| crystal | functional | remark | calculated band gap E_g excluding band-tail states [eV] |
|---|---|---|---|
| a-Te48.4Se33.6Sb18 | r2SCAN+D3 | a learned potential made the glass | 0.956 |
| a-Te55As45 | r2SCAN+D3 | a learned potential made the glass | 0.980 |
| amorphous Ge21Si9Se45.5Te24.5 | r2SCAN+D3 | a learned potential made the glass | 1.401 |
| a-Te65Sb18Ge17 | HSE06 hybrid DFT | a learned potential made the glass | 1.269 |
| amorphous Si16Se84 | HSE06 hybrid DFT | a learned potential made the glass | 2.459 |